Calculated properties

* HfGeSe (space group P4/nmm): PBEsol cell volume V (6 atoms) 109.9 Å³
* MgCdO2 (space group I-42d): LAK cell volume V 227.6 Å³, number of formula units Z 4
* Hf23AgN12 (space group Pmm2): PBEsol cell volume V 544.0 Å³, number of formula units Z 1, volume per atom 15.11 Å³
* Co2LiB2 (space group I4/mmm): r2SCAN cell volume V 91.60 Å³, number of formula units Z 2